Computed values

compound  space group  method  real part of the dielectric function at 633 nm  Im(ε) at 633 nm
Mg12In3Al  P4/mmm  r²SCAN  -28  16
Zn8Rh4Sc  I4/mmm, no. 139  r²SCAN  -1.9  10
LaZr2Ga2  I4/mmm  r²SCAN  5.0  13
RhIr2Cu  P4mm  r²SCAN  -25  35
CuMg4Sc5  P4/mmm, no. 123  r²SCAN  -3.8  14
InAg2  I4/mmm, no. 139  r²SCAN  -13  12
PdIrNi6  P4/mmm, no. 123  r²SCAN  -16  27
Sr2Zn4Ge3Bi  P-4m2, no. 115  r²SCAN  11  22